First-principles data

compound; symmetry; method; remark; result
δ-caesium lead iodide; -; rVV10; -; "cell volume (Z = 4) 901.0 Å³; volume per atom 45.05 Å³"
Al5N2PSb2; Cm; HISS; -; conventional cell volume (Z = 2) 357.5 Å³
KEuGeS4; P21; vdW-DF2; -; "volume of the conventional unit cell (Z = 2) 394.5 Å³; volume per atom 28.18 Å³"
BiKO2; R-3m; PBE; -; volume of the conventional unit cell (hexagonal axes, 12 atoms) 216.2 Å³
AuCu4Pd5; Amm2; PBEsol; -; "volume of the conventional unit cell (20 atoms) 270.8 Å³; volume per atom 13.54 Å³"
MoN4Nb2Zr; Cm; r²SCAN; -; volume of the unit cell (16 atoms) 176.6 Å³
wurtzite magnesia; P6_3mc; PBE; -; cell volume V (4 atoms) 48.69 Å³
cadmium tin phosphide; R3m; PBE; -; "unit cell volume (hexagonal axes) 318.2 Å³; number of formula units Z 3"
SnGe; Fmmm; LDA; -; "unit cell volume (16 atoms) 355.3 Å³; volume per atom 22.21 Å³"
Ca3SiO; Imma; PET-MAD-S 1.6 (machine-learned potential); -; volume of the unit cell (20 atoms) 414.0 Å³
Mg4MnSe2Te3; Imm2; PET-OMat-S (machine-learned potential); not the ground state; unit cell volume (20 atoms) 616.5 Å³
GeNi3Si2; P2_1/m; PBEsol; -; "unit-cell volume 142.1 Å³; number of formula units Z 2; volume per atom 11.84 Å³"
Cd3ZnHgSe3Te2; Cm; r²SCAN; -; "cell volume V 598.7 Å³; number of atoms in the cell 20; volume per atom 29.94 Å³"
As4CoRh3S4; R3; HSE06; -; "volume of the unit cell (hexagonal axes) 559.4 Å³; number of atoms in the cell 36"
FNa3O4; I4/mmm; HSE06; -; volume of the unit cell (Z = 2) 193.9 Å³
HI3Na4; Pm-3m; LDA; -; "conventional cell volume 228.8 Å³; number of atoms in the cell 8; volume per atom 28.60 Å³"